Formula; Space group; Case; Method; Reflectance at 589 nm [%]; Refractive index at 589 nm; Extinction coefficient at 589 nm; Refractive index at 193 nm; Extinction coefficient at 193 nm
SSeTe₂Zr₂; Pmm2; -; DFT-PBEsol; 42.07; 3.582; 1.933; 1.690; 1.571
Pt₂S₃Se₅W₂; Pm; -; SCAN; 40.90; 4.016; 1.423; 2.233; 1.914
Mo₃Ta₄; I4/mmm; under uniaxial strain of +2% in the [100] direction; DFT-PBEsol; 56.91; 3.491; 3.498; 1.036; 3.103
As₂W; C2/m; -1.2% biaxial strain parallel to (100); DFT-PBEsol; 47.45; 4.133; 2.260; 1.901; 3.041